Computed values

Compound & Symmetry & Case & Theory & Remark & Cleavage energy [J/m²] \\
\hline
As$_4$S$_3$Se$_3$ & Cm, #8 & freestanding sheet, 2 layers & PET-MAD-S 1.6+D3(BJ) (machine-learned potential) & - & 0.37 \\
BiSbTe$_3$ & P2$_1$/m, #11 & freestanding sheet, 1 layer & PET-MAD-S 1.6+D3(BJ) (machine-learned potential) & - & 0.33 \\
beta-anhydrous magnesium chloride & P$\bar{3}$m1, #164 & freestanding sheet, 4 layers & PBE+D3(BJ) & - & 0.21 \\
SnGeS$_2$ & P2$_1$/m, #11 & freestanding sheet, 2 layers & rev-vdW-DF2 & doubtful & 0.48 \\